{"compound": "LiMnNpO6", "space_group": "P42nm", "method": "r2SCAN shifted to the HSE06 gap", "refractive index in the long-wavelength limit": 2.58, "optical permittivity ε_opt": 6.66, "refractive index n (λ = 589 nm)": 2.80, "optical birefringence (λ → ∞)": 0.091, "birefringence (λ = 589 nm)": 0.072, "optical absorption edge at 1 μm⁻¹ (direct transitions only) [eV]": 2.64}
{"compound": "(131)-oriented VZnS3 surface", "space_group": "C222_1, orthorhombic", "method": "r2SCAN+rVV10", "remark": "may be polar", "specific surface energy [J/m2]": 0.24}
{"compound": "GaKTe2", "space_group": "I4/mcm, tetragonal", "method": "r2SCAN meta-GGA", "formation energy per atom [eV per atom]": -0.85}
{"compound": "BaSnO3 (110)/cubic SrZrO3 (110) heterostructure, coincidence cell 2", "method": "r2SCAN+rVV10 with HSE06 band edges", "valence-band edge of BaSnO3 above that of SrZrO3 [eV]": -0.385, "conduction-band edge of BaSnO3 above that of SrZrO3 [eV]": -2.65}
{"compound": "AgLaSrTe2S", "space_group": "Cmcm, orthorhombic", "method": "r2SCAN with spin–orbit coupling", "intrinsic Seebeck coefficient at 600 K with DOS scattering [μV/K]": -138, "intrinsic Seebeck coefficient at 900 K with DOS scattering [μV/K]": -198}
{"compound": "CaSbO3", "space_group": "R3, rhombohedral", "method": "r2SCAN meta-GGA", "shear modulus of elasticity [GPa]": 44, "E-modulus [GPa]": 112}
{"compound": "Ti3RuAg4", "space_group": "P4/mmm", "method": "MACE-MPA-0 (machine-learned potential)", "remark": "without LO-TO splitting", "highest-frequency Γ mode without LO–TO splitting [cm⁻¹]": 229}
{"compound": "Al4Pt2NiLa", "space_group": "R-3m, rhombohedral", "method": "r2SCAN meta-GGA", "L* value": 73, "a* (CIELAB colour)": 4, "CIE 1976 b* coordinate": 0.00, "CIELAB chroma": 4}
{"compound": "MoNi2O5", "space_group": "I4_1/amd, tetragonal", "method": "r2SCAN meta-GGA", "max. AM spin splitting [eV]": 0.29, "mean altermagnetic spin-splitting energy ⟨ΔE⟩ [eV]": 0.063, "stabilization energy of the best altermagnetic state over the best non-altermagnetic state [meV per magnetic atom]": 15.7}
{"compound": "Ru3AlNi2", "space_group": "P3m1", "method": "HSE06 hybrid DFT", "lowest zone-centre optic mode frequency (negative when imaginary) [cm⁻¹]": 83.32}
{"compound": "Ga2NiZr", "space_group": "Cmcm, orthorhombic", "method": "r2SCAN meta-GGA", "average volume of zirconium atoms by Bader partitioning [Å³]": 14.5, "average volume of nickel atoms by Bader partitioning [Å³]": 14.7, "average volume of gallium atoms by Bader partitioning [Å³]": 15.9}
{"compound": "FrCmTe2", "space_group": "R-3m, rhombohedral", "method": "r2SCAN+rVV10", "effective mass of holes in the a–b plane [m0]": 0.48, "c-axis hole effective mass [m0]": 4.7}